Simulation summary

r²SCAN+DMFT at 600 K with no U on the anions run on WVO4 (P-1, no. 2), double counting: following, bands: r2scan, kelvin: 600, wavelength: 633 finished: solar-weighted absorptance of a 200 nm layer from dynamical mean-field theory = 74 %
r²SCAN with HSE06 band edges run on ZnCN2 (I-42d), Cu on Zn's site, in equilibrium with the phases into which the crystal would decompose finished: defect formation energy at mid-gap = 2.35 eV
r²SCAN+U run on BeCu3O4 (P42/mmc, no. 131) finished: average AM spin splitting = 0.409 eV
r²SCAN+U run on FeMgGe2O6 (C2/c, no. 15) finished: mean atomic spin moment of iron including its induced spin density = 4 Bohr magnetons
r²SCAN+rVV10 run on Np3CrK4S8 (R-3m, no. 166) finished: closest Cr–S contact distance = 2.62 Å, closest Np–S contact distance = 2.79 Å, closest K–S contact distance = 3.12 Å
GGA-PBEsol run on SnGaAlMgAs4 (I-4, no. 82) finished: ΔE_f = -0.31 eV atom⁻¹
r²SCAN+rVV10 run on Fr5AgPoO2 (P4/mmm) finished: conduction-band density-of-states effective mass = 0.37 m_e, electron effective density of states (Nc) at 300 K = 5.6e+18 cm^-3, energy of the next conduction band above the lowest one = 1.33 eV, hole effective mass m_h* = 1.8 m_e, hole DOS effective mass = 7.3 m_e, VB effective density of states at 300 K = 5e+20 cm^-3
r²SCAN run on Al2CaSi2O8 (P-3c1, no. 165) (remark: without LO-TO splitting) finished: highest optical phonon frequency at Γ = 1275 cm-1
r²SCAN run on wurtzite AlN (P63mc), Ga on Al's site next to interstitial H finished: complex binding energy for (Ga(Al)-H(i))^• formed from Ga(Al)^× + H(i)^• (> 0 is attractive) = 0.02 eV, complex binding energy for (Ga(Al)-H(i))′ formed from Ga(Al)^× + H(i)′ (> 0 is attractive) = 0.04 eV
r²SCAN+D3(BJ) run on Al4MgCa (F-43m, no. 216), neutral Al-site vacancy, 48-atom cell, chemical potentials of the pure elements (remark: doubtful: it includes the strain energy of another functional's geometry) finished: ΔE_f = 0.95 eV
LDA run on ICl3 (P-1, no. 2), at p = 1.5 GPa finished: calculated minimum direct band gap = 1.472 eV
r²SCAN run on PtZr6P2 (P-62m, no. 189) finished: ΔE_f = -1.01 eV atom⁻¹
r²SCAN+rVV10 with HSE06 band edges run on Fm-3m K2SnCl6(110) on P-4m2 InGaP2(100) [zincblende (110)] finished: valence band step from the substrate to the film = -3.47 eV, conduction band step from the substrate to the film = -1.56 eV
r²SCAN+rVV10 run on Li3FrTe2 (C2/m, no. 12) finished: ΔE_f = -1.18 eV atom⁻¹
r²SCAN run on inverse spinel Ga2CuO4 (P4122, no. 91) finished: bulk modulus B = 195 GPa
r²SCAN run on TiZrC (Pmmn, no. 59) finished: ΔE_f = -0.69 eV atom⁻¹
r²SCAN run on HgLa2Ge2 (P4/mbm, no. 127) finished: La 5d projected DOS at the Fermi level (states/eV per La atom) = 0.66, La 4f projected DOS at the Fermi level (states/eV per La atom) = 0.072, Hg 5d projected DOS at the Fermi level (states/eV per Hg atom) = 0.026, Ge 4s projected DOS at the Fermi level (states/eV per Ge atom) = 0.030, Ge 4p projected DOS at the Fermi level (states/eV per Ge atom) = 0.29
HSE run on InZnCdOF5 (Cmm2, no. 35) finished: calculated minimum vertical gap between the valence and conduction bands = 3.73 eV
HSE run on ZnGaInO4 (P2/m, no. 10), complex of an Al-for-Zn substitution and a Zn-site vacancy, ordered alloy (remark: the host may rearrange around Al_Zn–v_Zn(+2); a lower state of Al_Zn–v_Zn(+2) may be missing) finished: transition level (2+/−) above E_v = 0.94 eV, transition level (2+/−) below E_c = 2.05 eV
r²SCAN run on Ni2Co3AgTa2 (Cmmm, no. 65) finished: crystallographic density D_x = 12.54 g cm⁻³, mean nearest-neighbour (NN) spacing = 2.502 Å, cell parameter a = 7.180 Å, b = 7.394 Å, cell parameter along the c axis = 3.811 Å, ⟨d⟩ from the Ag site to its 12 NNs = 2.663 Å
r²SCAN run on Al2RhHf6 (P-62m, no. 189) finished: closest Hf–Rh contact distance = 2.65 Å, closest Hf–Al contact distance = 2.93 Å
r²SCAN + spin-orbit coupling run on Bi2OS2 (P4/nmm, no. 129) (remark: The undoped crystal's own electrons and holes change the coefficient by 10 μV/K or more up to 10¹⁸ per cm³ at 600 K and up to 10¹⁹ at 900 K, and the second set's often at heavier doping and lower temperature too. Those values, of which some even have their sign reversed, hang on the gap, and on giving electrons and holes the same relaxation time. r2SCAN usually makes a gap too narrow. HSE06 gives these bands a gap of 0.64 eV) finished: thermoelectric power of the undoped crystal at 300 K with density-of-states scattering = -199 μV/K, thermoelectric power of the undoped crystal at 600 K with density-of-states scattering = -102 μV/K, thermoelectric power of the undoped crystal at 900 K with density-of-states scattering = -79 μV/K
r²SCAN+U run on Sr2CoWO6 (P-1), neutral Sr vacancy, Sr-rich finished: total magnetic moment change ΔM = 2 Bohr magnetons
r²SCAN run on Ga4Cu3PdSr2 (P-4m2, no. 115) finished: Sr 4d projected DOS at the Fermi level (states/eV per Sr atom) = 0.53, Pd 4d projected DOS at the Fermi level (states/eV per Pd atom) = 0.25, Cu 3d projected DOS at the Fermi level (states/eV per Cu atom) = 0.12, Ga 4s projected DOS at the Fermi level (states/eV per Ga atom) = 0.051, Ga 4p projected DOS at the Fermi level (states/eV per Ga atom) = 0.64